| Formula | Symmetry | Functional | Result |
|---|---|---|---|
| CuAgCo | P3m1 | MACE-MPA-0 (machine-learned potential) | unit cell volume 41.48 Å³; number of formula units Z 1 |
| Cu$_5$Ag | R32 | GGA-PBEsol | volume of the conventional unit cell (hexagonal axes, Z = 3) 221.1 Å³ |
| Cu$_2$NI | C2 | GGA-PBEsol | volume of the conventional unit cell (Z = 2) 154.4 Å³ |
| Ti$_2$Al$_2$O$_7$ | C2/m | GGA-PBEsol | unit cell volume (22 atoms) 250.5 Å³; volume per atom 11.38 Å³ |
| tetragonal PbBaO$_3$ | - | MACE-MPA-0 (machine-learned potential) | unit cell volume (20 atoms) 328.2 Å³ |
| K3NaN4Cl2 | Cm | GGA-PBEsol | cell volume (20 atoms) 427.9 Å³; volume per atom 21.39 Å³ |
| Ca$_9$Sr$_2$O$_{11}$ | P$\bar{1}$ | r²SCAN | cell volume V 316.8 Å³; number of formula units Z 1 |
| ordered TiTa$_{0.5}$Nb$_{1.5}$ | P3m1 | r²SCAN+D3(BJ)+SOC | cell volume (6 atoms) 104.2 Å³; volume per atom 17.36 Å³ |
| W$_2$Se$_3$S | Cm | SevenNet-0+D3(BJ) (machine-learned potential) | volume of the conventional unit cell 468.7 Å³; number of formula units Z 4 |
| Ga3In2P5 | R3m | PET-OMAD-S (machine-learned potential) | unit cell volume (hexagonal axes, 30 atoms) 666.4 Å³ |
| NbZr$_3$Si$_4$ | Pm | MACE-MPA-0 (machine-learned potential) | volume of the unit cell (8 atoms) 136.4 Å³ |
| In$_4$Ca$_3$O$_9$ | R32 | HSE06 | unit cell volume (hexagonal axes, 48 atoms) 664.0 Å³ |
| chalcopyrite CdGeAs$_2$ | - | rev-vdW-DF2 | cell volume (Z = 4) 411.5 Å³; volume per atom 25.72 Å³ |
| Zn$_9$Mg$_2$Pr$_3$ | Immm | r²SCAN+rVV10 | volume of the conventional unit cell (Z = 2) 545.7 Å³ |
| Ru$_3$ZrBa$_4$O$_{12}$ | R$\bar{3}$m | r²SCAN | unit-cell volume (hexagonal axes, Z = 3) 844.2 Å³ |
| Y2Pt3GaAl4 | P-4m2 | r²SCAN | cell volume (10 atoms) 184.2 Å³ |
| MgCd$_2$S$_2$Te | I$\bar{4}$m2 | HSE06 | unit-cell volume 328.8 Å³; number of atoms in the cell 12 |
| Sc$_2$CaTe$_4$ | P2/m | r²SCAN+rVV10 | volume of the conventional unit cell 218.0 Å³; number of formula units Z 1 |
| BaMgAu | P-6m2 | HSE06 | unit-cell volume (Z = 1) 95.83 Å³ |
| HfK$_2$Cl$_2$I$_4$ | C2/m | PET-OMat-S+D3(BJ) (machine-learned potential) | cell volume (Z = 2) 641.6 Å³ |
| Rh$_6$MgP$_4$ | P$\bar{6}$m2 | r²SCAN | unit cell volume (Z = 1) 151.0 Å³; volume per atom 13.73 Å³ |
| Sn$_2$Co | Cmce | r²SCAN | unit-cell volume (Z = 8) 451.9 Å³ |
| FePdAgIn | F-43m | CHGNet 0.3.0 (machine-learned potential) | cell volume V 268.1 Å³; number of atoms in the cell 16; volume per atom 16.76 Å³ |
| Y$_2$Ge$_2$O$_7$ | C2/c | LDA | cell volume V 583.4 Å³; number of atoms in the cell 44 |